DFT results

We ran r2SCAN on Sc$_2$AsP [P4/mmm, #123] and found that its cell volume is 78.94 Å³ and its number of formula units Z is 1.